First-principles data

DFT-r2SCAN run on barium rhodium silicide Ba3Rh7Si2 in R-3m finished: interband ε2 (0.5 eV) = 61, interband ε2 (0.75 eV) = 54, interband ε2 (1 eV) = 52, interband ε2 (1.25 eV) = 37, interband ε2 (1.5 eV) = 24, interband ε2 (2 eV) = 16
DFT-r2SCAN run on ZrZn2Sn intermetallic in P4/mmm finished: volume = 18.1 Å³ per atom
DFT-r2SCAN run on ZnTi4N3 in P63/mmc, interstitial H finished: binding energy of one added H atom = 0.40 eV, volume that one added H atom takes up = -0.8 Å³, change of the cell's net moment with one H atom added = 0.00 μB
DFT-r2SCAN run on gadolinium iron nitride Gd2Fe17N3 in R-3m finished: plasma frequency = 1.95 eV, rms Fermi velocity = 2.14 ×10⁵ m/s, resistivity times mean free path = 31.1 ×10⁻¹⁶ Ω m², lowest plasma frequency = 1.89 eV, highest plasma frequency = 2.08 eV, resistivity times mean free path along best axis = 28.9 ×10⁻¹⁶ Ω m²